First-principles data

K2PtSi2 (P-3m1, #164) by WC -> unit cell volume 183.4 Å³, number of formula units Z 1
Y4Bi2Te3 (P-3m1, #164) by r2SCAN+rVV10 -> cell volume (Z = 1) 299.4 Å³, volume per atom 33.27 Å³
K2PtC2 (P-3m1) by r2SCAN meta-GGA -> conventional cell volume 118.8 Å³, number of atoms in the cell 5
Ag2SeTe (R-3m, #166) by PET-OMat-S (machine-learned potential) -> cell volume V (hexagonal axes, 12 atoms) 275.3 Å³, volume per atom 22.95 Å³
Nb3Ru2Al3 (Pmm2, #25) by PET-OMat-S (machine-learned potential) -> volume of the conventional unit cell (8 atoms) 127.1 Å³, volume per atom 15.88 Å³
In5P4As (R3m, #160) by PET-MAD-S 1.6+D3(BJ) (machine-learned potential) -> unit cell volume (hexagonal axes) 775.8 Å³, number of formula units Z 3
La4Zn3Bi8 (I-42m, #121) by r2SCAN meta-GGA -> volume of the unit cell (30 atoms) 890.1 Å³
Y12Co6Te (Im-3, #204) by r2SCAN meta-GGA -> volume of the conventional unit cell (Z = 2) 927.6 Å³, volume per atom 24.41 Å³